DFT results

Within r2SCAN-L, CNbZr (P3̄m1) is found to have a conventional cell volume of 187.2 Å³, a number of atoms in the cell of 12 and a volume per atom of 15.60 Å³. Within HSE, Ba₅Ca₃Cd₂ (P1) is found to have a conventional cell volume of 482.9 Å³ and a number of formula units Z of 1. brannerite-type O₆Ti₂U was studied in GGA-PBE, where its conventional cell volume (18 atoms) equals 227.2 Å³. Within optB88-vdW, Ca₂Ga₃Y (P4/mmm) is found to have a conventional cell volume of 141.9 Å³, a number of atoms in the cell of 6 and a volume per atom of 23.66 Å³. Within EAM (force field), MoPdTa₂ (P4/mmm) is found to have a conventional cell volume of 68.51 Å³ and a number of atoms in the cell of 4. Within HSE, ilmenite-type O₃SnZn (R3̄) is found to have a conventional cell volume (hexagonal axes, 30 atoms) of 342.6 Å³ and a volume per atom of 11.42 Å³. Na₃NbO₄ (I4̄3m) was studied in r2SCAN+rVV10, where its conventional cell volume equals 760.3 Å³ and its number of formula units Z equals 8. Ba2SrI6 (P-62m) was studied in r2SCAN+rVV10, where its conventional cell volume equals 358.1 Å³ and its number of formula units Z equals 1. HfV3C4 (C2/m) was studied in r²SCAN, where its conventional cell volume (16 atoms) equals 157.1 Å³. Cl₅Cs₂In (Pnma) was studied in r2SCAN+rVV10, where its conventional cell volume (Z = 4) equals 995.8 Å³. Within r2SCAN+rVV10, F₂HgTl (P4/nmm) is found to have a conventional cell volume (16 atoms) of 303.8 Å³ and a volume per atom of 18.99 Å³. wulfenite (MoO₄Pb) was studied in GGA-PBE, where its conventional cell volume (24 atoms) equals 373.7 Å³.